DFT results

compound; symmetry; functional; result
Eu3NbO6; No. 14; r2SCAN; "elastic stiffness constant C44 66.3 GPa; elastic stiffness constant C55 54.3 GPa; elastic stiffness constant C66 66.6 GPa; elastic stiffness constant C15 -4.1 GPa; elastic stiffness constant C25 19.3 GPa; elastic stiffness constant C35 -20.2 GPa"
SrCu2S2; No. 62; r2SCAN; "elastic stiffness constant C44 28.8 GPa; elastic stiffness constant C55 39.3 GPa; elastic stiffness constant C66 36.0 GPa"
AgZn2GaSe4; I-42m; r2SCAN; "elastic stiffness constant C11 83.4 GPa; elastic stiffness constant C12 52.0 GPa; elastic stiffness constant C13 52.3 GPa; elastic stiffness constant C33 79.3 GPa; elastic stiffness constant C44 32.2 GPa; elastic stiffness constant C66 33.5 GPa"
Pt5Ag3; Amm2; r2SCAN; "elastic stiffness constant C44 74.4 GPa; elastic stiffness constant C55 36.6 GPa; elastic stiffness constant C66 80.1 GPa"
BaCu3; No. 166; r2SCAN; "elastic stiffness constant C11 119 GPa; elastic stiffness constant C12 50.7 GPa; elastic stiffness constant C13 23.0 GPa; elastic stiffness constant C33 90.3 GPa; elastic stiffness constant C44 11.1 GPa; elastic stiffness constant C14 6.7 GPa"
Ba3In2P4; No. 15; r2SCAN+rVV10; "elastic stiffness constant C11 84.7 GPa; elastic stiffness constant C12 21.7 GPa; elastic stiffness constant C13 34.4 GPa; elastic stiffness constant C22 107 GPa; elastic stiffness constant C23 25.0 GPa; elastic stiffness constant C33 65.8 GPa"
antiperovskite Na3OBr; -; r2SCAN; "elastic stiffness constant C11 74.7 GPa; elastic stiffness constant C12 16.8 GPa; elastic stiffness constant C44 23.4 GPa"
RhIr2Pt; No. 160; r2SCAN; "elastic stiffness constant C11 578 GPa; elastic stiffness constant C12 215 GPa; elastic stiffness constant C13 189 GPa; elastic stiffness constant C33 559 GPa; elastic stiffness constant C44 137 GPa; elastic stiffness constant C14 29.0 GPa"
SrMgBiF; No. 129; r2SCAN+rVV10; "elastic stiffness constant C11 95.4 GPa; elastic stiffness constant C12 17.8 GPa; elastic stiffness constant C13 31.2 GPa; elastic stiffness constant C33 59.9 GPa; elastic stiffness constant C44 29.8 GPa; elastic stiffness constant C66 23.4 GPa"
CaCuO2; P4/mmm; r2SCAN; "elastic stiffness constant C11 333 GPa; elastic stiffness constant C12 165 GPa; elastic stiffness constant C13 34.1 GPa; elastic stiffness constant C33 200 GPa; elastic stiffness constant C44 40.3 GPa; elastic stiffness constant C66 139 GPa"
KV4O8; No. 12; r2SCAN+U; elastic stiffness constant C46 0.1 GPa
FeAsS; P21/c; r2SCAN; "elastic stiffness constant C11 335 GPa; elastic stiffness constant C12 55.1 GPa; elastic stiffness constant C13 62.0 GPa; elastic stiffness constant C22 377 GPa; elastic stiffness constant C23 44.6 GPa; elastic stiffness constant C33 339 GPa"